formula, symmetry, functional, plasma frequency [eV], RMS Fermi velocity [×10⁵ m/s], ρ0λ product [×10⁻¹⁶ Ω m²], plasma frequency along the direction where it is lowest [eV], maximum Drude plasma frequency [eV], best-axis ρλ [×10⁻¹⁶ Ω m²]
Ca3InIr, Fmmm, r2SCAN, 3.78, 5.14, 19.1, 2.89, 5.08, 12.0
NiSc3I3, P21/m, r2SCAN+rVV10, 0.63, 1.26, 177, 0.37, 0.88, 106
Ba2Ga4Al, P21/m, r2SCAN, 2.64, 4.39, 33.5, 1.94, 3.27, 24.2
Ir6MgP4, P-6m2, r2SCAN, 2.79, 3.04, 20.8, 2.57, 3.18, 16.8